With optPBE-vdW, we obtain for BaSr3O4 in Amm2 a unit-cell volume of 387.4 Å³, a number of formula units Z of 2 and a volume per atom of 24.21 Å³.

With PBEsol, we obtain for MgGaN in P4/nmm a unit-cell volume (Z = 2) of 74.74 Å³.

Calculations on Sc2AsPS8 in P1 with HSE06+D3(BJ) yield a unit-cell volume of 253.5 Å³, a number of atoms in the cell of 12 and a volume per atom of 21.13 Å³.

Calculations on Hf3Zr3WN7 in I4mm with PBE yield a unit-cell volume (28 atoms) of 326.2 Å³ and a volume per atom of 11.65 Å³.

With PBEsol, we obtain for Mg2ZnP2 in I4/mmm a unit-cell volume of 207.2 Å³, a number of atoms in the cell of 10 and a volume per atom of 20.72 Å³.

Calculations on NaMoO2 in R-3m with PBEsol yield a unit-cell volume (hexagonal axes, 12 atoms) of 122.2 Å³ and a volume per atom of 10.19 Å³.

Calculations on Na15W4O20 in P-1 with r²SCAN+U yield a unit-cell volume (78 atoms) of 955.5 Å³.

With SevenNet-0 (machine-learned potential), we obtain for ZrSnO4 in I41/amd a unit-cell volume of 328.3 Å³ and a number of formula units Z of 4.

Calculations on Co6Pd2Ni in C2/m with EAM (force field) yield a unit-cell volume (18 atoms) of 217.9 Å³ and a volume per atom of 12.11 Å³.

Calculations on LuAl23B48 in P-62m with r²SCAN yield a unit-cell volume of 1853 Å³ and a number of formula units Z of 3.

Calculations on NiGeSb in Pbca with r²SCAN+rVV10 yield a unit-cell volume (24 atoms) of 423.4 Å³.

With optB86b-vdW, we obtain for BiSbS2Te in P2/m a unit-cell volume (Z = 2) of 278.6 Å³.